Computed values

PbMgSnSe3 [C2] | HSE06+BSE | median optical transition energy: 2.882 eV
MgZn2-type Au2K | r²SCAN | average vibrational frequency of the potassium atoms: 136 cm⁻¹ | average vibrational frequency of the gold atoms: 73 cm⁻¹
intermetallic V6Cr5Rh [Immm, No. 71] | r²SCAN | spontaneous magnetization: 0.14 T | spin polarisation at the Fermi level: -61 %
intermetallic Mn2ZnAl [P4/mmm, No. 123] | r²SCAN | magnetic moment per atom: 0.0 μB/atom
tin selenide Sn3Se [Pmm2, No. 25] | PBEsol | cell volume per atom: 27 Å^3/atom
intermetallic La5Cu2Al [I4/mcm, No. 140] | r²SCAN | enthalpy of formation: -0.2 eV per atom
zirconium titanium oxide ZrTi2O6 [Cm, No. 8] | r²SCAN | E_hull: 45 meV per atom | crystal binding energy relative to isolated atoms: 6.99 eV per atom | ρ: 4.52 g/cm3 [experiment: ZrTi2O6 (srilankite, Pbcn): density = 4.77 g/cm³]
iridium aluminum silicide Ir19Al14Si28 [I4/mmm, No. 139] | r²SCAN | ρ: 8.74 g/cm3 | crystal binding energy relative to isolated atoms: 5.80 eV per atom | total density of states (TDOS) at E_F: 0.25 per eV per atom
Ba5Ga2Ge [I4/mcm] | r²SCAN | enthalpy of formation: -0.5 eV per atom
scandium indium sulfide Sc6InS4 [P21/m, No. 11], neutral indium-on-sulfur antisite defect (site 2 of 2), supercell size: 44 atoms | r²SCAN+D3(BJ) | density of states N(E) averaged over approximately E_F ± 0.4 eV: 0.528 states/eV per atom
vanadium palladium carbide V2PdC [R-3m, No. 166] | r²SCAN | colour parameter L*: 79 | color coordinate a*: 8 | b*: 1 | metric chroma C*_ab: 8
silver mercury indium telluride AgHg2InTe4 [I-42m, No. 121] | HSE06 + SOC | ratio of a-axis electrical conductivity to relaxation time at 300 K without doping: 0.0083 ×10¹⁸ per Ω m s | ratio of a-axis electrical conductivity to relaxation time at 600 K without doping: 0.21 ×10¹⁸ per Ω m s | ratio of a-axis electrical conductivity to relaxation time at 900 K without doping: 0.73 ×10¹⁸ per Ω m s | σ_cc/τ at zero doping and T = 300 K: 0.0085 ×10¹⁸ per Ω m s | σ_cc/τ at zero doping and T = 600 K: 0.21 ×10¹⁸ per Ω m s | σ_cc/τ at zero doping and T = 900 K: 0.73 ×10¹⁸ per Ω m s
intermetallic La2Sc [R32, No. 155] | r²SCAN | density of states N(E) averaged over approximately E_F ± 0.4 eV: 1.502 states/eV per atom
CdCoF5 [Immm], spins ferromagnetic | PBEsol | cell volume per atom: 14 Å^3/atom
rubidium lead praseodymium bromide RbPbPrBr6 [P-31c, No. 163] | HSE06 (remark: 4f levels left out) | theoretical E_g^dir: 4.94 eV
potassium yttrium titanium oxide KYTi2O6 [C2/c, No. 15] | r²SCAN | enthalpy of formation: -3.3 eV per atom
Mn3Se2S2 [P-1, No. 2] | r²SCAN | average Mn Bader charge: 1.24 e | average Se Bader charge: -0.86 e | average S Bader charge: -1.00 e
NaTlS [P4/nmm] | LDA | electron band mass: 0.23 m₀
intermetallic SrZn2 [I41/amd, No. 141] | PBEsol | density of states N(E) averaged over approximately E_F ± 0.2 eV: 0.728 states/eV per atom | intraband plasma frequency ω_p (isotropic average): 4.747 eV | in-plane Drude plasma frequency: 4.879 eV | c-axis Drude plasma frequency: 4.470 eV | product of resistivity and electron mean free path, averaged over directions: 12.78 10⁻¹⁶ Ω m² | ab-plane ρ × λ: 12.00 10⁻¹⁶ Ω m²
intermetallic CrCuAu6 [P4/mmm, No. 123] | r²SCAN + SOC | total spin magnetisation (μ₀M_spin): 0.40 T
AsS [C2/c, No. 15], under 3 GPa pressure | GW (G₀W₀@r²SCAN) | theoretical direct band gap: 1.892 eV
Ti5IrZn4 [P4/mmm] | r²SCAN (remark: elastically unstable) | C11: 132 GPa | C12: 156 GPa | C13: 130 GPa | C33: 162 GPa | C44: 99.6 GPa | C66: 106 GPa
LaHfRh [I4/mmm] | r²SCAN | magnetic moment per atom: 0.0 μB/atom
intermetallic Ti2Ag3 (100) surface [P4/nmm, No. 129], thickness t = 10.0 Å | PBEsol | magnetic moment per atom: 0.1 μB/atom
SnVF5 [Immm], spins ferromagnetic | HSE06 | largest atomic spin magnetic moment: 1.634 Bohr magnetons
Ca4PtZn3 [Pmm2] | r²SCAN (remark: metallic, and in good metals electrons carry most of the heat) | electronic thermal conductivity from the Wiedemann–Franz law at 300 K: 25 W m-1 K-1 | K/μ: 2.13 | P-wave velocity V_P: 3.79 km/s | transverse wave speed c_T: 2.04 km/s | mean sound velocity v_m: 2.28 km/s | θ_D: 231 K | κ_min: 0.51 W m-1 K-1
ytterbium bismuth oxide YbBiO4 [P2/c, No. 13] | r²SCAN | hole effective mass m_h* at 12° to the [10−1] axis: 2.7 m₀ | hole effective mass m_h* at 10° to the [101] axis: 4.6 m₀ | hole effective mass along [010]: 47 m₀
sodium calcium manganese oxide NaCaMnO4 [Cmcm, No. 63] | r²SCAN+U | electron band mass: 4.60 m₀
Au2Ag3 [Immm], (001) surface, 7.2 Å film | v2-sregTM | work function φ: 4.2 eV
CaMo2O4 [Cmcm] | r²SCAN+U | E_hull: 31 meV per atom | ρ: 5.85 g/cm3
Ta3W [P4/mmm] | r²SCAN | reflectance dip wavelength: 580 nm | reflectivity at the bottom of the spectral dip: 44 %
ordered FeSe1.5S0.5 [Pm, No. 6], 300 K | r²SCAN | frequency at which the normalised accumulated lattice thermal conductivity reaches 50%: 108 cm⁻¹ | frequency at which the normalised accumulated lattice thermal conductivity reaches 90%: 201 cm⁻¹